Computed values

C18H8N5S2 (P21/m); HSE06; magnitude of the largest N magnetic moment within atomic spheres: 0.11 Bohr magnetons
Ti2MoNbRu4 (P4/mmm); MACE-MPA-0 (machine-learned potential); formation energy per atom: -0.34 eV atom⁻¹
Sr2MnGe2O7 (P-421m); r²SCAN+U and HSE06 (remark: signs depend on the cell's orientation); piezoelectric strain coefficient d14: 0.9 pC/N; piezoelectric strain coefficient d36: -1.9 pC/N
Au2SbI (P4/nmm), spin-unpolarized; r²SCAN+rVV10; density: 8.63 g cm⁻³; cohesive energy (E_coh): 2.78 eV atom⁻¹; DOS at E_F: 0.375 per eV per atom
K2PtICl3 (Amm2); r²SCAN+rVV10; electron effective mass along c: 0.35 mₑ; electron effective mass along the b axis: 0.67 mₑ; electron effective mass along a: 5.0 mₑ
BaNiGa3 (I4mm); r2SCAN; L*: 78; a* (CIELAB colour): 3; b*: 4; chroma C*: 5
ThCo2Ge2 (I4/mmm); r2SCAN; unscreened plasma frequency: 4.37 eV; v_F,rms: 4.92 ×10⁵ m/s; resistivity–mean free path product (ρλ): 13.4 ×10⁻¹⁶ Ω m²; lowest plasma frequency ω_p: 3.89 eV; ħω_p (max): 5.21 eV; resistivity scaling figure of merit ρλ for the best axis: 10.0 ×10⁻¹⁶ Ω m²
FrHg3F7 (C2/m); r2SCAN; average Bader volume of Fr: 34.0 Å3; average Bader volume of Hg: 18.2 Å3; average Bader volume of F: 14.1 Å3
CrPt5 (Cmmm); MACE-MPA-0 (machine-learned potential); bulk modulus B_0: 243 GPa
Mg2Co3Ga (R-3m), under biaxial strain of -2% in the (0001) plane; PBEsol; softest optical mode frequency at q = 0 (negative if unstable): 149.2 1/cm
SrP2S6 (C2/c); r²SCAN+rVV10; mass-specific isochoric heat capacity at 298 K: 0.559 J g⁻¹ K⁻¹
Ti3IrC (Imma); r2SCAN; EFG tensor eigenvalue V_zz for C: -0.23 ×10²¹ V/m²; η_Q(C): 0.75
SbSe2 (C2/m), Sb vacancy, in the growth that favours it most; r²SCAN+rVV10 with HSE06 band edges; E_form at the VBM (q = +3): 0.36 eV; E_form at the VBM (q = +1): 0.35 eV; E_form at the VBM (q = -1): 1.75 eV; E_form at the VBM (q = -3): 2.52 eV
In2TeSe4 (I4/m), T = 300 K; r²SCAN+rVV10; median mean free path of heat-carrying phonons: 51 nm; median group velocity of heat-carrying phonons: 1.6 km/s; median relaxation time of heat-carrying phonons: 30 ps
Cs2SrCl4 (Pbam); r²SCAN+SOC; spin-splitting energy ΔE (VB): 0.00 meV; valence-band spin-splitting constant: 0.00 eV Å; spin-splitting energy ΔE (CB): 0.00 meV; spin-splitting parameter α of the conduction band: 0.00 eV Å
Ba3Cd4Ge2 (C2/m); PET-MAD-S 1.6 (machine-learned potential); softest optical mode frequency at q = 0 (negative if unstable): 42.57 1/cm
FeCoPt4 (P21/m); EAM (force field); bulk modulus B_0: 260 GPa
ScH2Br3 (P63/mmc); r²SCAN+rVV10; distance between nearest hydrogen atoms: 0.74 Å; minimum scandium–bromine bond distance d_min: 2.65 Å
RbTi2Br6 (C2/m); r²SCAN+U+rVV10; magnetic moment per atom: 0.33 Bohr magnetons per atom
Ga4AlAs3N2 (C2), P = 4 GPa; r2SCAN; softest optical mode frequency at q = 0 (negative if unstable): 110.2 1/cm
Cu3Fe(PO4)4 (Pm); r²SCAN+U; energy above hull (E_hull): 76 meV/atom; density: 3.50 g cm⁻³
SnTaF7 (P21/m), free holes; r²SCAN+SOC; highest power factor normalised by the relaxation time at 300 K: 15 ×10¹⁰ W/(m K² s); highest power factor normalised by the relaxation time at 600 K: 22 ×10¹⁰ W/(m K² s); highest power factor normalised by the relaxation time at 900 K: 23 ×10¹⁰ W/(m K² s)
Zr3Bi (I-4); r2SCAN; unscreened plasma frequency: 1.24 eV; v_F,rms: 1.56 ×10⁵ m/s; resistivity–mean free path product (ρλ): 52.7 ×10⁻¹⁶ Ω m²; lowest plasma frequency ω_p: 1.10 eV; ħω_p (max): 1.48 eV; resistivity scaling figure of merit ρλ for the best axis: 38.6 ×10⁻¹⁶ Ω m²
Sc3ZnAl2 (P4/mmm); r2SCAN; bulk modulus B_0: 82 GPa
Cd2GeO4 (P4322); HSE06; magnetic moment per atom: 0.00 Bohr magnetons per atom
Ti2Fe2Rh2GaAl (P-4m2); PET-OMat-S+D3(BJ) (machine-learned potential) (remark: without LO-TO splitting); highest Γ-point phonon frequency: 410 1/cm
HoIrIn (P-62m); r2SCAN; Ho 5d partial density of states at the Fermi level per eV per Ho atom: 0.61; Ir 5d partial density of states at the Fermi level per eV per Ir atom: 0.44; In 5s partial density of states at the Fermi level per eV per In atom: 0.044; In 5p partial density of states at the Fermi level per eV per In atom: 0.51
Tl2CaGeBr6 (R3); r²SCAN+rVV10; energy above hull (E_hull): 55 meV/atom; cohesive energy (E_coh): 3.20 eV atom⁻¹; density: 5.07 g cm⁻³; DFT+SOC formation energy: -1.174 eV atom⁻¹
BiAsO4 (I41/a), -1% biaxial strain in the (110) plane; HSE06; calculated minimum direct band gap: 4.511 eV
Y3Ga5HfO14 (P321); r2SCAN; atomic volume: 12.3 A^3/atom
CdIn4Sb4S (R3m), (0001) surface, Sb termination above In, Sb, In, Sb, In and Sb; r²SCAN+rVV10; WF: 5.70 eV
BaLa2Cd (P4mm); AM05; formation energy per atom: -0.09 eV atom⁻¹